[r2SCAN] Sr2Cu2O5 [Pmma]: total spin moment per formula unit = 0.00 μB
[r2SCAN] Cu2GeTe2Se [Cmc21]: magnetic moment = 0.00 μB/formula unit
[r2SCAN+U] Ni2FeSbO6 [R3]: total magnetic moment = 1.0 μB per formula unit
[r2SCAN+rVV10] CsMn2P2 [I4/mmm]: net magnetic moment = 0.00 μB per formula unit